DFT results

[DFT (PBEsol)] Sr4Ti3O10 (I4/mmm), +1.6% biaxial strain in the (110) plane (remark: without LO-TO splitting): highest phonon wavenumber at q = 0 (without LO–TO splitting) = 688 cm^-1
[r2SCAN meta-GGA] trigonal AlRh2Si2 (01-11) surface (P-3m1): work function = 4.64 eV
[HSE06 hybrid DFT] CuInTe2 (I-42d): calculated electronic band gap = 1.03 eV; vs experimental value: band gap 0.95 eV (chalcopyrite, 298 K)
[r2SCAN meta-GGA] interface between AgW and a-HfSiO4 (remark: a learned potential made the glass): work function of the separated electrode = 3.948 eV, unrelaxed work of separation = 0.475 J m⁻²
[r2SCAN meta-GGA] monoclinic IrInCa2O6 (P21/c): per-atom electron population of the occupied In(5s) states = 0.5, band center ε_5s − E_VBM of occupied In states = -6.64 eV, per-atom electron population of the occupied In(5p) states = 0.7, band center ε_5p − E_VBM of occupied In states = -4.90 eV, per-atom electron population of the occupied Ir(5d) states = 6.3, band center ε_5d − E_VBM of occupied Ir states = -4.55 eV
[r2SCAN meta-GGA] RbPd2H (Fd-3m): splitting of the top two valence bands = 0.00 eV
[r2SCAN meta-GGA] hexagonal SnTi2 (P63/mmc), +2.4% biaxial strain in the (10-10) plane, other dimensions held: mean NN distance = 2.795 angstrom, shortest Sn–neighbor distance in the first coordination shell = 2.754 angstrom, first-shell Sn bond distance (max.) = 3.131 angstrom
[r2SCAN+U] monoclinic Mo2MnRbO8 (C2/m): shortest Mo–O distance = 1.72 angstrom, shortest Mn–O distance = 1.91 angstrom, shortest Rb–O distance = 2.99 angstrom